Simulation summary

## Nb2O5 (space group Pmm2)
PBE results
conventional cell volume: 177.5 Å³
number of atoms in the cell: 14
volume per atom: 12.68 Å³

## PtRhB2 (space group I-4m2)
PET-MAD-S 1.6 (machine-learned potential) results
conventional cell volume: 106.6 Å³
number of formula units Z: 2
volume per atom: 13.33 Å³

## L12 FePd3 (space group Pm-3m)
SevenNet-l3i5 (machine-learned potential) results
conventional cell volume (Z = 1): 59.22 Å³
volume per atom: 14.81 Å³

## K2TlAsI6 (space group R3)
r²SCAN+D4 results
conventional cell volume (hexagonal axes, 30 atoms): 1300 Å³

## CdInGaTe4 (space group I-4)
HSE06+D3 results
conventional cell volume (14 atoms): 444.4 Å³

## Ta2PtGa3 (space group R-3m)
PBEsol results
conventional cell volume (hexagonal axes, Z = 3): 274.4 Å³
volume per atom: 15.24 Å³

## LuY2N3 (space group Imm2)
SevenNet-0+D3(BJ) (machine-learned potential) results
conventional cell volume: 213.0 Å³
number of atoms in the cell: 12
volume per atom: 17.75 Å³

## LaMnSi (space group P4/nmm)
r²SCAN+D3(BJ) results
conventional cell volume: 125.6 Å³
number of atoms in the cell: 6
volume per atom: 20.94 Å³

## Pt3Cu2Al (space group Cmmm)
SG4 results
conventional cell volume: 323.2 Å³
number of formula units Z: 4
volume per atom: 13.46 Å³

## zinc-blende GaAs (space group F-43m)
SCAN results
conventional cell volume (8 atoms): 182.5 Å³
volume per atom: 22.82 Å³

## KMn2O4 (space group C2/m)
PBE results
conventional cell volume (Z = 2): 187.2 Å³
volume per atom: 13.37 Å³

## Hf2ZnC (space group P63/mmc)
PET-MAD-S 1.6 (machine-learned potential) results
conventional cell volume: 128.3 Å³
number of atoms in the cell: 8

## HgPbZn2Te4 (space group C2/m)
r2SCAN results
conventional cell volume (16 atoms): 436.3 Å³

## WS3 (space group Pm-3m)
LDA results
conventional cell volume (4 atoms): 97.64 Å³
volume per atom: 24.41 Å³

## Ta5Ga2Sn (space group Fmmm)
r2SCAN results
conventional cell volume (Z = 8): 1110 Å³

## BaPdPtGa2 (space group I-4m2)
r2SCAN results
conventional cell volume (Z = 2): 219.2 Å³

## joséite-B (Bi4Te2S)
PBE results
conventional cell volume (hexagonal axes, Z = 3): 710.4 Å³

## WSiO4 (space group I41md)
r2SCAN results
conventional cell volume (24 atoms): 225.7 Å³

## Ag5Au3 (space group Pmm2)
MACE-MPA-0 (machine-learned potential) results
conventional cell volume (Z = 1): 143.8 Å³

## WPd8 (space group I4/mmm)
r2SCAN results
conventional cell volume: 267.5 Å³
number of atoms in the cell: 18

## WCo2Al3 (space group P4/mmm)
LDA results
conventional cell volume (Z = 1): 73.55 Å³
volume per atom: 12.26 Å³

## InGaAlP3 (space group P3m1)
AM05 results
conventional cell volume (Z = 1): 132.0 Å³

## K2NiF4-type Rb2MgF4 (space group I4/mmm)
PBE0 results
conventional cell volume (Z = 2): 231.2 Å³

## W2Co9Ni12B6 (space group Fm-3m)
PBE results
conventional cell volume: 1141 Å³
number of formula units Z: 4

## CsPdO6Br (space group P312)
r2SCAN results
conventional cell volume: 148.1 Å³
number of formula units Z: 1

## Ta2Co (space group I4/mcm)
PBE results
conventional cell volume (12 atoms): 186.7 Å³

## KSn2Cl5 (space group I4/mcm)
PET-MAD-S 1.6 (machine-learned potential) results
conventional cell volume (Z = 4): 900.1 Å³

## HfTiSi2O8 (space group Immm)
SevenNet-0 (machine-learned potential) results
conventional cell volume: 235.8 Å³
number of formula units Z: 2
volume per atom: 9.825 Å³

## BiPtS (space group P213)
r2SCAN results
conventional cell volume (Z = 4): 256.8 Å³

## CuAu-I-type Ga2AsSb
PBE+D3 results
conventional cell volume: 105.6 Å³
number of formula units Z: 1

## Mg2ZnN2 (space group I4/mmm)
PET-OMAD-S (machine-learned potential) results
conventional cell volume (10 atoms): 118.4 Å³

## Ca2Pt2Si (space group C2/c)
r²SCAN+rVV10 results
conventional cell volume (Z = 4): 407.8 Å³